Simulation summary

lanthanum ruthenium rhodium germanide (La₂Ru₃RhGe₄) (space group P4̄m2) was studied in DFT (r2SCAN), where its shear modulus μ equals 69.8 GPa, its modulus of elasticity equals 176 GPa, its Poisson coefficient equals 0.26, its volumetric mass density equals 8.61 g/cm³, its bulk modulus −V(∂P/∂V) equals 121 GPa and its AU equals 0.21. Within DFT-LDA, the (110) facet of calcium titanium tungsten oxide (CaTi₂WO₈) (space group C2/m) (14.1 Å thin film) is found to have a surface electron affinity (EA) of 5.83 eV. yttrium scandium aluminum oxide (YSc₂AlO₆) (space group R3) was studied in DFT (r2SCAN), where its static dielectric constant equals 15.6. Within DFT (r2SCAN), the (10-10) surface of BaCuO2 (space group P3121) (6.5 Å film) is found to have a VBM depth below vacuum of 2.77 eV. B3P2As (space group Pmm2) was studied in GFN1-xTB (tight binding), where its B0 equals 159 GPa. barium nickel fluoride (Ba₂Ni₃F₁₀) (space group C2/m) was studied in r2SCAN+U, where its number of electrons in occupied 5p states per Ba atom equals 6.0, its centroid of the occupied Ba 5p PDOS (E_VBM = 0) equals -9.79 eV, its number of electrons in occupied 3d states per Ni atom equals 8.1, its centroid of the occupied Ni 3d PDOS (E_VBM = 0) equals -1.66 eV, its number of electrons in occupied 2p states per F atom equals 5.8 and its centroid of the occupied F 2p PDOS (E_VBM = 0) equals -2.84 eV. Mo2CrGa (space group Ama2) was studied in DFT (r2SCAN), where its critical temperature for antiferromagnetic order equals 428 K and its magnetic transition temperature from mean-field theory (MFT) equals 570 K. Within r2SCAN+rVV10, the La₂SiO₅(1̄01)/Cu₃Au(111) interface (remark: this method failed a lab check: a work of adhesion's change between two substrates) is found to have an interfacial cleavage energy of 0.940 J m-2, a work of adhesion (capped at twice the metal surface energy) of 0.937 J m-2 and a wetting angle θ of 115 °. Within DFT (r2SCAN), intermetallic CePd₂Ga (space group Pnma) is found to have an avg. Bader vol. (Ce) of 20.5 Å^3, an avg. Bader vol. (Pd) of 20.9 Å^3 and an avg. Bader vol. (Ga) of 15.0 Å^3. a (112̄0)-oriented intermetallic RbLi₂AcBi₂ surface (space group P3̄m1) (4.9 Å thin film) was studied in HSE03, where its VBM depth below vacuum equals 3.37 eV. Within DFT (r2SCAN), sodium lead rhodium fluoride (NaPbRhF₆) (space group P4₂nm) is found to have a m*_DOS (electrons) of 9.9 m₀, an effective density of states for electrons at T = 300 K of 7.8e+20 cm^-3, a spacing of the two lowest CBs of 0.00 eV, an effective mass of a hole (m*h) of 8.8 m₀, a density-of-states mass md* for holes of 14 m₀ and a NV (300 K) of 1.3e+21 cm^-3. a (210)-oriented rock-salt MnN surface (MnN termination above MnN) was studied in DFT (r2SCAN), where its isotropic part of the surface stress tensor (positive for tension) equals 3.2 N/m.